formula & space group & method & result \\
\hline
Ac$_2$B$_4$Ir$_5$ & Fmmm, #69 & r²SCAN & CIE L* 77; CIELAB a* -2; b* (CIELAB color) 8; chroma C* 8 \\
I$_6$K$_2$MnTl & P1, #1 & r2SCAN+U+rVV10 & spontaneous magnetization 0.12 T; spin polarization P at the Fermi energy -19 % \\
La$_{10}$O$_{21}$Zn$_6$ & Fmm2, #42 & r2SCAN+U & shear modulus G 50 GPa; Young's modulus E 133 GPa \\
O$_9$P$_3$RbZn & R32, #155 & r²SCAN & Kurtz–Perry effective second-harmonic generation coefficient d$_{KP}$ 0.28 pm/V; maximum SHG coefficient d for parallel pump and harmonic polarizations 0.41 pm/V; nonlinear optical Miller delta δ$_M$ 0.139 pm/V \\